DFT results

At the PBEsol level, MoPtNi2 [I4/mmm, No. 139] shows a unit-cell volume (8 atoms) of 101.6 Å³.
At the PBEsol level, BaNiSn3 [I4mm, No. 107] shows a unit cell volume of 248.0 Å³ and a number of atoms in the cell of 10.
At the MACE-MPA-0 (machine-learned potential) level, W2RhAg [I4/mmm, No. 139] shows a unit cell volume of 124.7 Å³ and a number of formula units Z of 2.
At the r²SCAN level, Tl2MoO4 [C2] shows a cell volume (28 atoms) of 546.3 Å³ and a volume per atom of 19.51 Å³.
According to r²SCAN, Y2Pt6B [Fm-3m, No. 225] has a conventional cell volume (36 atoms) of 588.5 Å³.
At the r²SCAN level, CaTeO4 [P2/c] shows a unit-cell volume (12 atoms) of 157.8 Å³ and a volume per atom of 13.15 Å³.
According to r²SCAN, PtAg2Cu [Cmmm, No. 65] has a unit cell volume (8 atoms) of 123.2 Å³.
At the r²SCAN level, TiNb2Ga4 [I4/mmm] shows a cell volume V of 232.8 Å³ and a number of formula units Z of 2.
According to SevenNet-l3i5 (machine-learned potential), Zn2Ga3AlO8 [R-3m, No. 166] has a volume of the unit cell (hexagonal axes, 42 atoms) of 442.6 Å³.
At the PBEsol level, Ta2CoAl3 [P63/mmc] shows a unit cell volume of 172.5 Å³, a number of atoms in the cell of 12 and a volume per atom of 14.37 Å³.
At the PBE level, orthorhombic Tl-2201 [Cmce, No. 64] shows a unit cell volume (Z = 4) of 733.3 Å³.
According to PET-OMat-S (machine-learned potential), vacancy-ordered double perovskite Cs2WCl6 [Fm-3m] has a volume of the unit cell of 1191 Å³, a number of atoms in the cell of 36 and a volume per atom of 33.09 Å³.
At the r²SCAN level, LaLu3Co4Si4 [I4mm, No. 107] shows a unit cell volume of 417.5 Å³ and a number of atoms in the cell of 24.
According to r²SCAN, TaFeIr2 [I-4m2, No. 119] (remark: not the ground state) has a volume of the unit cell of 116.7 Å³, a number of formula units Z of 2 and a volume per atom of 14.59 Å³.
According to PBEsol, In3NbS4 [I-43m, No. 217] has a volume of the unit cell (Z = 2) of 413.0 Å³ and a volume per atom of 25.81 Å³.
According to MACE-MPA-0 (machine-learned potential), Hf3ScTi4Sb4 [I4mm, No. 107] has a unit-cell volume of 481.2 Å³ and a number of formula units Z of 2.
At the r²SCAN level, Ag6CrCl8 [I4/mmm, No. 139] shows a volume of the unit cell (30 atoms) of 674.1 Å³ and a volume per atom of 22.47 Å³.
At the PBE level, LuTaRu2 [Fm-3m, No. 225] shows a cell volume V (16 atoms) of 271.7 Å³.
According to MACE-MPA-0 (machine-learned potential), Sn6MgZnO8 [P1, No. 1] has a unit-cell volume of 305.9 Å³ and a number of atoms in the cell of 16.
According to r²SCAN, Ti2Fe5SiB2 [P4/mbm, No. 127] has a unit-cell volume of 203.8 Å³ and a number of atoms in the cell of 20.
At the r2SCAN+rVV10 level, CaPdCoP2 [F222, No. 22] shows a unit-cell volume of 306.4 Å³, a number of atoms in the cell of 20 and a volume per atom of 15.32 Å³.
At the rVV10 level, B1 indium monoselenide shows a cell volume V of 211.3 Å³ and a number of formula units Z of 4.
At the OFR2 level, TiRh2Si [Fmmm, No. 69] shows a unit cell volume (Z = 4) of 215.8 Å³.
According to LDA, TaHf2W3 [P4/mmm] has a unit-cell volume (Z = 1) of 102.3 Å³.